First-principles data

TaTiSr$_2$O$_6$ (P$\bar{1}$, No. 2)
functional: r²SCAN+U
cell volume V (Z = 1): 127.3 Å³

RuScNa$_2$O$_6$ (Fm$\bar{3}$m, No. 225)
functional: MS0
conventional cell volume: 485.5 Å³
number of atoms in the cell: 40
volume per atom: 12.14 Å³

BiCaAsO$_6$ (P312, No. 149)
functional: r2SCAN
cell volume V: 118.6 Å³
number of atoms in the cell: 9
volume per atom: 13.17 Å³

full-Heusler SnHfNi$_2$ (Fm$\bar{3}$m, No. 225)
functional: B3LYP
volume of the unit cell (Z = 4): 250.9 Å³

Hf3ZrO8 (P-1)
functional: r2SCAN
unit cell volume: 236.7 Å³
number of formula units Z: 2

Y6IrO12 (R-3)
functional: r2SCAN
volume of the conventional unit cell (hexagonal axes): 770.2 Å³
number of atoms in the cell: 57

In$_3$Cu$_2$ (P$\bar{3}$m1, No. 164)
functional: PBEsol
cell volume V (Z = 1): 94.70 Å³
volume per atom: 18.94 Å³

orthorhombic FeLaO$_3$
functional: PBEsol
unit cell volume (20 atoms): 222.8 Å³